Simulation summary

crystal & symmetry & theory & remark & result \\
\hline
tungsten monocarbide (WC) & No. 160 & r²SCAN & - & unit cell volume (hexagonal axes, Z = 12) 249.8 Å³ \\
UPt2In & No. 225 & r²SCAN & not the ground state & unit cell volume (Z = 4) 317.7 Å³ \\
2H-SiC & P63mc & SevenNet-l3i5 (machine-learned potential) & - & unit cell volume 42.00 Å³; number of atoms in the cell 4 \\
AuSn4P2 & No. 12 & HSE06 & - & unit cell volume 347.6 Å³; number of atoms in the cell 14; volume per atom 24.83 Å³ \\
Sr6Ca3La5 & No. 6 & WC & - & unit cell volume (Z = 1) 579.3 Å³ \\
NdRuAsO & No. 129 & PBEsol & - & unit cell volume 133.0 Å³; number of atoms in the cell 8 \\
ScGe3 & No. 194 & r²SCAN & - & unit cell volume (8 atoms) 147.4 Å³; volume per atom 18.42 Å³ \\
zinc-blende ZnSe & - & MACE-MPA-0 (machine-learned potential) & - & unit cell volume 189.9 Å³; number of formula units Z 4 \\
FeCo4Ni8 & No. 12 & CHGNet 0.3.0 (machine-learned potential) & - & unit cell volume (Z = 2) 282.0 Å³ \\
chalcopyrite CuGaSe2 & I-42d & HSE06 & - & unit cell volume (Z = 4) 354.6 Å³ \\
Ti3NbO8 & No. 10 & PBE & - & unit cell volume (Z = 1) 132.0 Å³; volume per atom 11.00 Å³ \\
LaOH & No. 166 & r²SCAN & - & unit cell volume (hexagonal axes) 283.1 Å³; number of formula units Z 6; volume per atom 15.73 Å³ \\